Task: estimate the DFT-r2SCAN result for cubic Co₂VAl (space group Fm3̄m, cubic).
Answer: nearest-neighbour bond length d(Co–Al) 2.48 Å and nearest-neighbour bond length d(Co–V) 2.48 Å

Task: estimate the r²SCAN+rVV10 result for Ba3Se2S (space group P-3m1).
Answer: nearest-neighbour bond length d(Ba–S) 3.22 Å and nearest-neighbour bond length d(Ba–Se) 3.29 Å

Q: What does r²SCAN+rVV10 give for monoclinic RbK₃Pd₂P₂ (space group Pm, monoclinic)?
A: The nearest-neighbour bond length d(Pd–P) is 2.33 Å, the nearest-neighbour bond length d(K–P) is 3.27 Å, the shortest K–K bond length is 3.32 Å and the nearest-neighbour bond length d(Rb–K) is 3.34 Å.

Q: What does DFT-r2SCAN give for Fr2TaTe3O12 (space group R-3m)?
A: The nearest-neighbour bond length d(Te–O) is 1.94 Å, the nearest-neighbour bond length d(Ta–O) is 1.98 Å and the nearest-neighbour bond length d(Fr–O) is 3.20 Å.

Q: What does DFT-r2SCAN give for rhombohedral La₂Pd₆GeB (space group R3̄m, rhombohedral)?
A: The nearest-neighbour bond length d(Pd–B) is 2.09 Å, the nearest-neighbour bond length d(Pd–Ge) is 2.57 Å and the nearest-neighbour bond length d(La–Pd) is 3.01 Å.

Q: What does DFT-r2SCAN give for rhombohedral Zr₂CuAl₃ (space group R3̄m, rhombohedral)?
A: The nearest-neighbour bond length d(Cu–Al) is 2.58 Å and the nearest-neighbour bond length d(Zr–Al) is 3.03 Å.

Q: What does DFT-r2SCAN give for monoclinic La₃Mg₂SbO₉ (space group P2₁/c, monoclinic)?
A: The nearest-neighbour bond length d(Sb–O) is 1.98 Å, the nearest-neighbour bond length d(Mg–O) is 2.01 Å and the nearest-neighbour bond length d(La–O) is 2.31 Å.

Task: estimate the r²SCAN+rVV10 result for trigonal Ge₂Te₃ (space group P3̄1m, trigonal).
Answer: shortest Ge–Ge bond length 2.41 Å and nearest-neighbour bond length d(Ge–Te) 2.58 Å

Task: estimate the DFT-r2SCAN result for MgRhSi (space group Pnma).
Answer: nearest-neighbour bond length d(Rh–Si) 2.38 Å and nearest-neighbour bond length d(Mg–Si) 2.76 Å

Q: What does DFT-r2SCAN give for hexagonal Ti₃In₃Al₂ (space group P6̄2m, hexagonal)?
A: The nearest-neighbour bond length d(Ti–Al) is 2.75 Å and the nearest-neighbour bond length d(In–Al) is 2.88 Å.

Q: What does r²SCAN+rVV10 give for monoclinic YInTe₂ (space group C2/m, monoclinic)?
A: The nearest-neighbour bond length d(Y–Te) is 3.07 Å and the nearest-neighbour bond length d(In–Te) is 3.16 Å.

Q: What does r²SCAN+rVV10 give for trigonal PbUHfS₆ (space group P3̄1c, trigonal)?
A: The nearest-neighbour bond length d(Hf–S) is 2.53 Å, the nearest-neighbour bond length d(U–S) is 2.55 Å and the nearest-neighbour bond length d(Pb–S) is 2.92 Å.

Q: What does DFT-r2SCAN give for CaCu3Ir4O12 (space group Im-3)?
A: The nearest-neighbour bond length d(Cu–O) is 1.92 Å, the nearest-neighbour bond length d(Ir–O) is 2.00 Å and the nearest-neighbour bond length d(Ca–O) is 2.62 Å.

Task: estimate the DFT-r2SCAN result for SrIr2Zn3 (space group Cmcm).
Answer: nearest-neighbour bond length d(Ir–Zn) 2.51 Å and nearest-neighbour bond length d(Sr–Zn) 3.06 Å

Q: What does DFT-r2SCAN give for tetragonal LaYB₁₂ (space group P4/mmm, tetragonal)?
A: The shortest B–B bond length is 1.62 Å, the nearest-neighbour bond length d(Y–B) is 3.01 Å and the nearest-neighbour bond length d(La–B) is 3.03 Å.

Q: What does r²SCAN+rVV10 give for rhombohedral Ta₃CSe₃ (space group R3̄, rhombohedral)?
A: The nearest-neighbour bond length d(Ta–C) is 2.22 Å and the nearest-neighbour bond length d(Ta–Se) is 2.51 Å.

Task: estimate the r²SCAN+rVV10 result for triclinic C₁₈S₂F₁₀ (space group P1̄, triclinic).
Answer: nearest-neighbour bond length d(C–F) 1.33 Å, shortest C–C bond length 1.38 Å and nearest-neighbour bond length d(C–S) 1.73 Å

Q: What does r²SCAN+rVV10 give for monoclinic PrBr₂Cl (space group P2₁/m, monoclinic)?
A: The nearest-neighbour bond length d(Pr–Cl) is 2.91 Å and the nearest-neighbour bond length d(Pr–Br) is 3.06 Å.

Task: estimate the DFT-r2SCAN result for hexagonal HfPt₂Zn₃ (space group P6/mmm, hexagonal).
Answer: shortest Zn–Zn bond length 2.52 Å, nearest-neighbour bond length d(Pt–Zn) 2.61 Å and nearest-neighbour bond length d(Hf–Pt) 2.91 Å

Q: What does r²SCAN+rVV10 give for monoclinic Ba₃Sb₄Se₉ (space group P2₁/c, monoclinic)?
A: The nearest-neighbour bond length d(Sb–Se) is 2.58 Å and the nearest-neighbour bond length d(Ba–Se) is 3.25 Å.

Q: What does r²SCAN+rVV10 give for orthorhombic Sr₂YAlTe₅ (space group Cmc2₁, orthorhombic)?
A: The nearest-neighbour bond length d(Al–Te) is 2.56 Å, the nearest-neighbour bond length d(Y–Te) is 3.00 Å and the nearest-neighbour bond length d(Sr–Te) is 3.31 Å.

Task: estimate the DFT-r2SCAN result for Ca6IrAu2 (space group P21/c).
Answer: nearest-neighbour bond length d(Ca–Ir) 2.72 Å and nearest-neighbour bond length d(Ca–Au) 3.00 Å

Task: estimate the DFT-r2SCAN result for Ca5Ag2Bi (space group I4/mcm).
Answer: shortest Ag–Ag bond length 2.81 Å, nearest-neighbour bond length d(Ca–Ag) 3.18 Å and nearest-neighbour bond length d(Ca–Bi) 3.42 Å

Q: What does DFT-r2SCAN give for monoclinic La₃NiAg (space group C2/m, monoclinic)?
A: The nearest-neighbour bond length d(La–Ni) is 2.68 Å, the shortest Ag–Ag bond length is 2.77 Å and the nearest-neighbour bond length d(La–Ag) is 3.18 Å.